First-principles data

r²SCAN+rVV10 gives monoclinic germanium phosphide (evaluated at temperature T = 300 K) a median speed of the phonons responsible for heat conduction along the hardest heat-flow direction of 0.85 km/s and a median phonon lifetime (heat-carrying modes, minimum-κ direction) of 53 ps.
r²SCAN+rVV10 predicts that BiScSe3 (R3m) (evaluated at temperature T = 300 K) has a median speed of the phonons responsible for heat conduction along the hardest heat-flow direction of 1.5 km/s and a median phonon lifetime (heat-carrying modes, minimum-κ direction) of 120 ps.
r²SCAN+U+rVV10 gives alpha-cobalt(II) iodide (P-3m1) (evaluated at temperature T = 300 K) a median phonon group velocity (heat-carrying modes, κ_max direction) of 1.4 km/s and a median phonon lifetime (heat-carrying modes, κ_max direction) of 5.8 ps.
r²SCAN+rVV10 predicts that orthorhombic silicon diphosphide (Pbam) (evaluated at temperature T = 300 K) has a median speed of the phonons responsible for heat conduction along the hardest heat-flow direction of 1.3 km/s and a median phonon lifetime (heat-carrying modes, minimum-κ direction) of 45 ps.
r²SCAN+rVV10 gives Ba2InGaSe5 (Cmc21) (evaluated at temperature T = 300 K) a median phonon group velocity (heat-carrying modes, κ_max direction) of 1.1 km/s and a median phonon lifetime (heat-carrying modes, κ_max direction) of 3.0 ps.
r2SCAN meta-GGA predicts that Ba2CaB6O12 (R-3c) (evaluated at temperature T = 300 K) has a median heat-carrier speed of 2.9 km/s.
r²SCAN+rVV10 gives CdI2-type hafnium disulfide (evaluated at temperature T = 300 K) a median phonon group velocity (heat-carrying modes, κ_max direction) of 2.6 km/s and a median phonon lifetime (heat-carrying modes, κ_max direction) of 24 ps.
r2SCAN meta-GGA predicts that Sc2(SeO3)3 (P63/m) (at 300 K) has a median phonon group velocity (heat-carrying modes, κ_max direction) of 2.1 km/s.
r2SCAN meta-GGA gives LaYO2Se (P21/m) (at 300 K) a median phonon group velocity (heat-carrying modes, κ_max direction) of 1.9 km/s and a median phonon lifetime (heat-carrying modes, κ_max direction) of 8.0 ps.
r2SCAN meta-GGA predicts that BaHf4(PO4)6 (R-3) (evaluated at temperature T = 300 K) has a median heat-carrier speed of 2.3 km/s.
r²SCAN+rVV10 gives BaYTe2F (P4/mmm) (evaluated at temperature T = 300 K) a median phonon group velocity (heat-carrying modes, κ_max direction) of 6.4 km/s and a median phonon lifetime (heat-carrying modes, κ_max direction) of 2.2 ps.
r2SCAN meta-GGA gives ErAsSe (Pnma) (at 600 K) a median phonon group velocity (heat-carrying modes, κ_max direction) of 1.5 km/s and a median phonon lifetime (heat-carrying modes, κ_max direction) of 4.1 ps.
r2SCAN meta-GGA predicts that KNbS2 (P63/mmc) (at 600 K) has a median phonon group velocity (heat-carrying modes, κ_max direction) of 2.3 km/s and a median phonon lifetime (heat-carrying modes, κ_max direction) of 6.3 ps.
r²SCAN+rVV10 predicts that AsP5 (Cm) (evaluated at temperature T = 300 K) has a median speed of the phonons responsible for heat conduction along the hardest heat-flow direction of 1.4 km/s and a median phonon lifetime (heat-carrying modes, minimum-κ direction) of 44 ps.
r²SCAN+U gives Mg2Mn3O8 (C2/m) (at 300 K) a median speed of the phonons responsible for heat conduction along the hardest heat-flow direction of 4.2 km/s and a median phonon lifetime (heat-carrying modes, minimum-κ direction) of 10 ps.
r²SCAN+rVV10 predicts that AgGa5Se8 (P-42m) (evaluated at temperature T = 600 K) has a median phonon group velocity (heat-carrying modes, κ_max direction) of 1.2 km/s and a median phonon lifetime (heat-carrying modes, κ_max direction) of 5.2 ps.
r²SCAN+rVV10 gives lithium tartrate (Cc) (evaluated at temperature T = 300 K) a median heat-carrier speed of 2.4 km/s.
r²SCAN+rVV10 predicts that NiGa2Se4 (P-3m1) (evaluated at temperature T = 600 K) has a median phonon group velocity (heat-carrying modes, κ_max direction) of 1.8 km/s and a median phonon lifetime (heat-carrying modes, κ_max direction) of 9.5 ps.
r²SCAN+rVV10 predicts that KMnBi (P4/nmm) (evaluated at temperature T = 300 K) has a median speed of the phonons responsible for heat conduction along the hardest heat-flow direction of 1.1 km/s and a median phonon lifetime (heat-carrying modes, minimum-κ direction) of 62 ps.
r2SCAN meta-GGA gives Ti (P6/mmm) (at 600 K) a median phonon group velocity (heat-carrying modes, κ_max direction) of 3.1 km/s and a median phonon lifetime (heat-carrying modes, κ_max direction) of 4.0 ps.
r2SCAN meta-GGA predicts that CrB-type YGe (evaluated at temperature T = 600 K) has a median speed of the phonons responsible for heat conduction along the hardest heat-flow direction of 2.1 km/s and a median phonon lifetime (heat-carrying modes, minimum-κ direction) of 5.5 ps.
r²SCAN+rVV10 gives CuAsO4 (C2/m) (at 600 K) a median phonon group velocity (heat-carrying modes, κ_max direction) of 4.6 km/s and a median phonon lifetime (heat-carrying modes, κ_max direction) of 4.2 ps.
r2SCAN meta-GGA predicts that Ti(PO4)F (C2/c) (at 600 K) has a median phonon group velocity (heat-carrying modes, κ_max direction) of 3.3 km/s and a median phonon lifetime (heat-carrying modes, κ_max direction) of 2.0 ps.
r2SCAN meta-GGA gives copper selenate (P-1) (evaluated at temperature T = 300 K) a median speed of the phonons responsible for heat conduction along the hardest heat-flow direction of 1.2 km/s.
r²SCAN+U predicts that BaV(PO4)2 (C2/m) (evaluated at temperature T = 300 K) has a median speed of the phonons responsible for heat conduction along the hardest heat-flow direction of 2.0 km/s and a median phonon lifetime (heat-carrying modes, minimum-κ direction) of 4.8 ps.
r2SCAN meta-GGA gives CaCu3Ti4O12 (Im-3) (at 600 K) a median heat-carrier speed of 3.9 km/s.
r2SCAN meta-GGA predicts that Ti2GeSi3 (Pmmn) (at 600 K) has a median phonon group velocity (heat-carrying modes, κ_max direction) of 2.5 km/s and a median phonon lifetime (heat-carrying modes, κ_max direction) of 3.3 ps.
r²SCAN+rVV10 gives GaGeSe3 (P-31m) (at 300 K) a median speed of the phonons responsible for heat conduction along the hardest heat-flow direction of 2.0 km/s and a median phonon lifetime (heat-carrying modes, minimum-κ direction) of 77 ps.
r²SCAN+U predicts that MnAlF5 (C2/c) (at 300 K) has a median speed of the phonons responsible for heat conduction along the hardest heat-flow direction of 2.0 km/s and a median phonon lifetime (heat-carrying modes, minimum-κ direction) of 0.82 ps.
r²SCAN+rVV10 predicts that VO(PO4) (P4/n) (at 600 K) has a median phonon group velocity (heat-carrying modes, κ_max direction) of 2.9 km/s and a median phonon lifetime (heat-carrying modes, κ_max direction) of 3.6 ps.
r²SCAN+rVV10 gives Lu2CAt2 (P-3m1) (at 600 K) a median phonon group velocity (heat-carrying modes, κ_max direction) of 1.5 km/s and a median phonon lifetime (heat-carrying modes, κ_max direction) of 5.0 ps.